First-principles data

CsMnInCl6(11-20) surface in P312, 9.8 Å film
functional: r²SCAN
calculated electronic band gap: 2.59 eV

SrYAlTiO6 in P21
functional: r²SCAN
calculated electronic band gap: 2.49 eV

Mg3NiAl3Ge2 in P-62m
functional: r²SCAN
calculated electronic band gap: 0.00 eV

AcAlPuO6 in P312
functional: r²SCAN
calculated electronic band gap: 0.79 eV

BaSi(PO4)2 in C2/m
functional: HSE06
calculated electronic band gap: 7.40 eV

SrIn2S4 in I422
functional: DD-r2SCANH
calculated electronic band gap: 3.89 eV

CsScCl2F2 in P4/mmm
functional: HSE06
calculated electronic band gap: 6.18 eV

Rb4KNaLi2Te4 in I-42m, on the lattice of Rb4NaAgLi2Te4
functional: TPSSh
calculated electronic band gap: 3.15 eV

K2HgTe2 in C2/m, (010) surface, 14.1 Å film
functional: HISS
calculated electronic band gap: 2.73 eV

Tl2Hg3F8 in C2/m
functional: HSE06
calculated electronic band gap: 2.91 eV

CaYSiBO6 in Cm
functional: r²SCAN
calculated electronic band gap: 5.29 eV

NiSiN2 in P42/mmc
functional: r²SCAN
calculated electronic band gap: 0.28 eV

Ni5SnS2 in I4/mmm
functional: r2SCAN+rVV10
calculated electronic band gap: 0.00 eV

TiSnPtS6 in R3, +1.2% biaxial strain in the (0001) plane
functional: LDA
calculated electronic band gap: 0.19 eV

SrBe3O4 in P-62c
functional: GW (G0W0@r2SCAN)
calculated electronic band gap: 6.77 eV

C14H14O2Se in P-1
functional: HSE06
calculated electronic band gap: 3.55 eV

YScMg6 in P-43m
functional: r²SCAN
calculated electronic band gap: 0.00 eV

In2TaNbO6 in R3
functional: HSE06
calculated electronic band gap: 2.19 eV

La2Pd3Ge5 in Ibam
functional: r²SCAN
calculated electronic band gap: 0.00 eV

Ta2Pd5Ir5 in P2/c, 2 + 2 superlattice
functional: HISS
calculated electronic band gap: 0.00 eV

La3SbTe2 in C2/c
functional: HSE06
calculated electronic band gap: 0.00 eV

Cu4Se in P-421c
functional: r²SCAN
calculated electronic band gap: 0.00 eV

ZrNbN in P4/nmm
functional: HSE06
calculated electronic band gap: 0.00 eV

TiIr in P4/mmm
functional: HSEsol
calculated electronic band gap: 0.00 eV
observed: TiIr (phase not stated): band gap = 0 eV (a metal, no gap)